First-principles data

We ran r2SCAN+rVV10 with HSE06 band edges on Pm3̄m BaSnO₃(110) with a C2/m BaBiO₃(101̄) overlayer and found that its valence-band edge of the film above that of the substrate is 2.03 eV and its conduction-band edge of the film above that of the substrate is 0.0323 eV.